| crystal | symmetry | functional | remark | result |
|---|---|---|---|---|
| Ca2Mg6Zn | C2/m | DFT (r2SCAN) | - | abs(C_Q) for Zn 5.78 MHz; Zn NQR frequency ν_NQR (highest line) 1.63 MHz |
| PdTiO4 | I41md | r2SCAN with HSE06 band edges | only lower bounds | p-type pinning level above the valence band edge 0.72 eV; E_C − E_F at the n-type dopability limit -0.16 eV |
| Ca-Mg-Ni compound CaMg3Ni | Cmmm | DFT (r2SCAN) | - | partial DOS of Ca 3d states at E_F per eV and Ca atom 0.64; partial DOS of Ni 3d states at E_F per eV and Ni atom 0.50 |
| sodium indium nickel fluoride (Na2InNiF8) | P2/m | rev-vdW-DF2 | doubtful | harmonic mean of the directional hole effective masses 6.044 m_e |
| GaPSe2S2 | P21/c | DFT (r2SCAN) | - | volumetric mass density 3.37 g/cc; formation energy ΔE_cp relative to the most competing phases 5 meV per atom; cohesive energy E_c 3.30 eV per atom |
| CuLaON | P4/nmm | DFT (r2SCAN) | - | wavelength of the reflectance dip 610 nm; reflectance at the dip 18 % |
| rubidium silver plutonium oxide (Rb3AgPu2O9) | P-3m1 | DFT (r2SCAN) | - | convex hull distance ΔE_hull 38 meV per atom; cohesive energy E_c 4.57 eV per atom; volumetric mass density 6.94 g/cc; spin-orbit-corrected formation energy per atom -2.170 eV per atom |
| potassium gold niobium selenide (K2AuNbSe4) | Fddd | r2SCAN+rVV10 | - | mean energy of the filled selenium 4p states measured from the valence band edge -2.26 eV |